{"formula": "HfNbO4", "sg": "P-4m2", "xc": "DFT-PBE", "unit cell volume (Z = 1) [Å³]": 65.90}
{"formula": "NaSr5Zn6O12", "sg": "Pmn21", "xc": "DFT-r2SCAN", "unit cell volume [Å³]": 650.9, "number of atoms in the cell": 48, "volume per atom [Å³]": 13.56}
{"formula": "NiCu3Al7", "sg": "Cm", "xc": "DFT-r2SCAN", "unit cell volume [Å³]": 327.8, "number of formula units Z": 2}
{"formula": "Pb2MgSe2Te", "sg": "Immm", "xc": "DFT (LDA)", "unit cell volume [Å³]": 320.1, "number of formula units Z": 2}
{"formula": "Ca3HfTe2Br6", "sg": "R-3m", "xc": "r2SCAN+rVV10", "unit cell volume (hexagonal axes, 36 atoms) [Å³]": 1152}
{"formula": "YGaTe2", "sg": "P21/m", "xc": "r2SCAN+rVV10", "unit cell volume [Å³]": 213.9, "number of formula units Z": 2, "volume per atom [Å³]": 26.74}
{"formula": "Mg4La2Zn3Hg", "sg": "Amm2", "xc": "DFT-r2SCAN", "unit cell volume (20 atoms) [Å³]": 471.2, "volume per atom [Å³]": 23.56}
{"formula": "calcium sulfide", "sg": "F-43m", "xc": "DFT-r2SCAN", "unit cell volume [Å³]": 248.2, "number of formula units Z": 4}
{"formula": "antifluorite dicalcium germanide", "xc": "DFT-r2SCAN", "unit cell volume [Å³]": 368.9, "number of atoms in the cell": 12}
{"formula": "Ba3SrGe2S8", "sg": "Pm", "xc": "WC", "unit cell volume [Å³]": 369.9, "number of formula units Z": 1}
{"formula": "Ti2WRh", "sg": "P4/mmm", "xc": "DFT-HSE06", "unit cell volume (Z = 1) [Å³]": 60.61}
{"formula": "LuCoGa5", "sg": "P4/mmm", "xc": "DFT-r2SCAN", "unit cell volume [Å³]": 114.7, "number of formula units Z": 1}